Calculations on Nb substituting for Ti neighboring Mg substituting for Ti (Nb_Ti–Mg_Ti) in anatase (TiO2) with HSE06 (remark: shallow levels aren't counted) yield a q_min (most negative stable charge) of -1 e.
Calculations on Cu on Ga's site next to Ga on As's site in zinc-blende GaAs (F-43m) with HSE06 (remark: Cu_Ga–Ga_As can rearrange into a lower defect; shallow levels aren't counted) yield a q_min (most negative stable charge) of -2 e.
With HSE06, we obtain for Sr substituting for Hf neighboring La substituting for Hf (Sr_Hf–La_Hf) in m-HfO2 (remark: shallow levels aren't counted) a q_min (most negative stable charge) of -3 e.
Calculations on B on Si's site next to a vacancy of Ge in zinc-blende SiGe (F-43m) (an ordered alloy) with HSE06 (remark: B_Si–v_Ge(-2) can rearrange into a lower defect; shallow levels aren't counted) yield a q_min (most negative stable charge) of -2 e.